DFT results

GaAlTeO6 (P42nm), at 300 K by r2SCAN => median free path ℓ of the phonons that carry heat 88 nm, v_median of heat-carrying phonons 4.4 km/s, median τ of heat-carrying phonons 17 ps
spodiosite-type Ca₂PO₄Cl, at 600 K by r2SCAN => median free path ℓ of the phonons that carry heat 3.9 nm, v_median of heat-carrying phonons 2.7 km/s, median τ of heat-carrying phonons 1.4 ps